Computed values

NbNi$_{5}$ [F$\bar{4}$3m] / r2SCAN / unit cell volume: 278.2 Å³ / number of atoms in the cell: 24
In5AlP5Sb [P3m1] / PET-OMat-S (machine-learned potential) / cell volume V: 322.6 Å³ / number of formula units Z: 1
AsS [Fm-3m] / LDA / unit-cell volume (Z = 4): 148.3 Å³
LiInF4 [Pbcn] / r2SCAN+rVV10 / conventional cell volume (Z = 4): 272.4 Å³ / volume per atom: 11.35 Å³